Simulation summary

According to r2SCAN, Er3BeCrS7 [P63] has a highest lattice vibrational frequency of 560 cm⁻¹, a highest Γ-point LO phonon wavenumber of 551 cm⁻¹, a mean phonon frequency of 231 cm⁻¹, a Debye temperature θD from the average phonon frequency of 444 K, a maximum phonon gap width Δω_max of 153 cm⁻¹ and a zero-point energy of 43.0 meV/atom. At the r2SCAN level, Sc2Sr2Si2O [I4/mmm] shows a bulk modulus K of 63 GPa. At the r2SCAN level, the (01-15) Ni4MgSc3 surface [R-3m] (ISPIN = 1) shows an electron work function of 3.4 eV. According to r²SCAN+rVV10, NiSe5SF2 [P1] has a cell volume per atom of 21 Å^3/atom. At the HSE06 with spin–orbit coupling level, hole-type charge carriers in omeiite (OsAs2) shows a Seebeck coefficient (1e+18 cm⁻³ doping, 600 K) of 711 μV/K, a Seebeck coefficient (1e+19 cm⁻³ doping, 600 K) of 513 μV/K, a Seebeck coefficient (1e+20 cm⁻³ doping, 600 K) of 318 μV/K and a Seebeck coefficient (1e+21 cm⁻³ doping, 600 K) of 140 μV/K. According to r2SCAN, Sn3CoMg [C2/m] has a ΔHf of 0.1 eV atom⁻¹. At the HSE06 level, Hf substituting for Nb in NbCrN [P4/nmm] (1 in 8) shows a density of states N(E) averaged over approximately EF ± 0.4 eV of 0.251 states/eV per atom. At the r²SCAN with HSE06 band edges level, the Y_Ca defect in PdCa2O4 [Pbam] (remark: further charges may be stable) shows a no. of unpaired electrons for defect charge +1 of 0.00 and a no. of unpaired electrons for defect charge 0 of 1.